{"formula": "rhombohedral CoPd2Pt4", "sg": "#160", "xc": "MACE-MPA-0 (machine-learned potential)", "unit cell volume (hexagonal axes, 21 atoms) [Å³]": 316.4, "volume per atom [Å³]": 15.07}
{"formula": "orthorhombic KMn3AsSe2", "sg": "#71", "xc": "r²SCAN+rVV10", "unit cell volume (28 atoms) [Å³]": 706.7, "volume per atom [Å³]": 25.24}